When ScVFe (space group Imma, No. 74) is calculated with r2SCAN, the EFG V_zz (Sc) is 1.15 ×10²¹ V/m², the EFG asymmetry parameter η at the Sc site is 0.59, the size of the Sc NMR quadrupolar coupling C_Q is 6.12 MHz, the Sc NQR frequency ν_NQR (highest line) is 1.26 MHz, the EFG V_zz (V) is -2.55 ×10²¹ V/m² and the EFG asymmetry parameter η at the V site is 0.66.
We ran r²SCAN+rVV10 on K2SrCl4 (space group Pbam) and found that its EFG V_zz (K) is 1.10 ×10²¹ V/m², its EFG asymmetry parameter η at the K site is 0.55, its size of the K NMR quadrupolar coupling C_Q is 1.60 MHz, its K NQR frequency ν_NQR (highest line) is 0.841 MHz, its EFG V_zz (Sr) is 3.80 ×10²¹ V/m² and its EFG asymmetry parameter η at the Sr site is 0.64.
We ran r²SCAN+U on Ca₂FeO₄ (space group Pbam, No. 55) and found that its EFG V_zz (Ca) is -3.21 ×10²¹ V/m², its EFG asymmetry parameter η at the Ca site is 0.21, its size of the Ca NMR quadrupolar coupling C_Q is 3.16 MHz, its Ca NQR frequency ν_NQR (highest line) is 0.675 MHz, its EFG V_zz (Fe) is -5.88 ×10²¹ V/m² and its EFG asymmetry parameter η at the Fe site is 0.41.
We ran r²SCAN+U on LiVSi₂O₆ pyroxene and found that its EFG V_zz (Li) is -0.079 ×10²¹ V/m², its EFG asymmetry parameter η at the Li site is 0.31, its size of the Li NMR quadrupolar coupling C_Q is 0.076 MHz, its Li NQR frequency ν_NQR (highest line) is 0.039 MHz, its EFG V_zz (V) is -8.18 ×10²¹ V/m² and its EFG asymmetry parameter η at the V site is 0.05.
When ScHfRuCu (space group P4mm) is calculated with r2SCAN, the EFG V_zz (Cu) is 0.29 ×10²¹ V/m², the EFG asymmetry parameter η at the Cu site is 0.00, the size of the Cu NMR quadrupolar coupling C_Q is 1.54 MHz and the Cu NQR frequency ν_NQR (highest line) is 0.768 MHz.
When SrCaCuGe₃ (space group Fmmm, No. 69) is calculated with r2SCAN, the EFG V_zz (Sr) is 0.33 ×10²¹ V/m², the EFG asymmetry parameter η at the Sr site is 0.92, the size of the Sr NMR quadrupolar coupling C_Q is 2.40 MHz, the Sr NQR frequency ν_NQR (highest line) is 0.371 MHz, the EFG V_zz (Ca) is -0.34 ×10²¹ V/m² and the EFG asymmetry parameter η at the Ca site is 0.53.
We ran r2SCAN on Ca2PtZn3Ga4 (space group P-4m2) and found that its EFG V_zz (Ca) is 0.50 ×10²¹ V/m², its EFG asymmetry parameter η at the Ca site is 0.95, its size of the Ca NMR quadrupolar coupling C_Q is 0.489 MHz and its Ca NQR frequency ν_NQR (highest line) is 0.095 MHz.
We ran r2SCAN on La₄Pd₁₂In (space group Im-3m, No. 229) and found that its EFG V_zz (La) is -2.93 ×10²¹ V/m², its EFG asymmetry parameter η at the La site is 0.00, its size of the La NMR quadrupolar coupling C_Q is 14.6 MHz, its La NQR frequency ν_NQR (highest line) is 3.13 MHz and its EFG V_zz (In) is 0.00 ×10²¹ V/m².
When Sr₂Cu₁₆Zn (space group R3m, No. 160) is calculated with r2SCAN, the EFG V_zz (Zn) is 1.60 ×10²¹ V/m², the EFG asymmetry parameter η at the Zn site is 0.00, the size of the Zn NMR quadrupolar coupling C_Q is 4.72 MHz and the Zn NQR frequency ν_NQR (highest line) is 1.42 MHz.
When CuAgZnGa (space group P4mm, No. 99) is calculated with r2SCAN, the EFG V_zz (Cu) is 1.08 ×10²¹ V/m², the EFG asymmetry parameter η at the Cu site is 0.00, the size of the Cu NMR quadrupolar coupling C_Q is 5.74 MHz, the Cu NQR frequency ν_NQR (highest line) is 2.87 MHz, the EFG V_zz (Ag) is 2.59 ×10²¹ V/m² and the EFG asymmetry parameter η at the Ag site is 0.00.
We ran r2SCAN on YNi₂Al₂ (space group I4/mmm, No. 139) and found that its EFG V_zz (Al) is -0.40 ×10²¹ V/m², its EFG asymmetry parameter η at the Al site is 0.00, its size of the Al NMR quadrupolar coupling C_Q is 1.41 MHz and its Al NQR frequency ν_NQR (highest line) is 0.423 MHz.
We ran r²SCAN+rVV10 on Tl₃Bi₂SbSe₆ (space group C2/m, No. 12) and found that its EFG V_zz (Bi) is -0.32 ×10²¹ V/m², its EFG asymmetry parameter η at the Bi site is 0.13, its size of the Bi NMR quadrupolar coupling C_Q is 3.25 MHz, its Bi NQR frequency ν_NQR (highest line) is 0.541 MHz, its EFG V_zz (Sb) is -0.37 ×10²¹ V/m² and its EFG asymmetry parameter η at the Sb site is 0.75.
We ran r²SCAN+U on MnVO(PO₄) (space group P-1, No. 2) and found that its EFG V_zz (Mn) is -6.30 ×10²¹ V/m², its EFG asymmetry parameter η at the Mn site is 0.79, its size of the Mn NMR quadrupolar coupling C_Q is 50.3 MHz, its Mn NQR frequency ν_NQR (highest line) is 13.8 MHz, its EFG V_zz (V) is -5.51 ×10²¹ V/m² and its EFG asymmetry parameter η at the V site is 0.19.
When Sr₃Ni₄Cu₂P₆ (space group Immm, No. 71) is calculated with r2SCAN, the EFG V_zz (Ni) is 0.83 ×10²¹ V/m², the EFG asymmetry parameter η at the Ni site is 0.57, the size of the Ni NMR quadrupolar coupling C_Q is 3.25 MHz, the Ni NQR frequency ν_NQR (highest line) is 1.71 MHz, the EFG V_zz (Cu) is 2.19 ×10²¹ V/m² and the EFG asymmetry parameter η at the Cu site is 0.80.
We ran r2SCAN on PdPtAgB (space group R3m) and found that its EFG V_zz (Pd) is -2.65 ×10²¹ V/m², its EFG asymmetry parameter η at the Pd site is 0.00, its size of the Pd NMR quadrupolar coupling C_Q is 42.3 MHz, its Pd NQR frequency ν_NQR (highest line) is 12.7 MHz, its EFG V_zz (Ag) is -5.95 ×10²¹ V/m² and its EFG asymmetry parameter η at the Ag site is 0.00.
We ran r²SCAN+rVV10 on K₃Tl₃PbBr₈ (space group R-3m, No. 166) and found that its EFG V_zz (K) is 0.51 ×10²¹ V/m², its EFG asymmetry parameter η at the K site is 0.62, its size of the K NMR quadrupolar coupling C_Q is 0.741 MHz, its K NQR frequency ν_NQR (highest line) is 0.393 MHz, its EFG V_zz (Tl) is 3.24 ×10²¹ V/m² and its EFG asymmetry parameter η at the Tl site is 0.56.